1. Mg2GeI6 (P-31m, no. 162), at 300 K: r2SCAN+rVV10 frequency below which heat is carried (50%) 29 cm-1, frequency below which heat is carried (90%) 61 cm-1
2. Ta3B2 (P4/mbm), at 300 K: r²SCAN frequency below which heat is carried (50%) 132 cm-1, frequency below which heat is carried (90%) 181 cm-1
3. FeBa12Si3S20 (Pm, no. 6), at 600 K: r2SCAN+rVV10 frequency below which heat is carried (50%) 32 cm-1, frequency below which heat is carried (90%) 54 cm-1
4. Mg2MnAsO6 (P1), at 300 K: r2SCAN+U frequency below which heat is carried (50%) 100 cm-1, frequency below which heat is carried (90%) 211 cm-1